AgBGeSe4 (I-4) was studied in PBEsol, where its unit-cell volume (14 atoms) equals 317.0 Å³ and its volume per atom equals 22.65 Å³.